First-principles data

DFT-PBEsol gives Hf3Pt2NiAl3 in P-62m a unit-cell volume (9 atoms) of 148.8 Å³. DFT (r2SCAN) predicts that rhombohedral Al4C3 in R-3m has a volume of the unit cell (hexagonal axes, 21 atoms) of 239.9 Å³.